Simulation summary

FeCo4Ge3 (#123); HSEsol; cell volume 93.46 Å³; number of atoms in the cell 8
ZnRh2O4 (zinc rhodium oxide) (#227); DFT-PBEsol; cell volume (56 atoms) 613.3 Å³
NiCl2 (P-3m1); HSE06+D3; unit cell volume 58.59 Å³; number of atoms in the cell 3; volume per atom 19.53 Å³
CaBi7V8O32 (#1); DFT (r2SCAN); volume of the unit cell (Z = 2) 1266 Å³
ordered CdSe0.5Te0.5 (#115); DFT (LDA); volume of the unit cell (4 atoms) 121.8 Å³
SrLa2Au3Si3 (#187); DFT-PBE; unit-cell volume (9 atoms) 216.0 Å³
NaVCl2F4 (C2/m); DFT (r2SCAN); unit-cell volume (16 atoms) 332.0 Å³
B2 MgAg; DFT-PBEsol; volume of the conventional unit cell 35.38 Å³; number of formula units Z 1
Ca2NF (R3m); DFT (r2SCAN); cell volume V (hexagonal axes) 187.6 Å³; number of atoms in the cell 12
RbNaZnO2 (#107); hybrid DFT (HSE06); unit-cell volume 201.9 Å³; number of formula units Z 2
Sc2CF2 (P-3m1); PET-MAD-S 1.6 (machine-learned potential); volume of the unit cell (Z = 1) 64.12 Å³; volume per atom 12.82 Å³
SrAgP (#194); PET-OMAD-S (machine-learned potential); volume of the unit cell (Z = 2) 135.0 Å³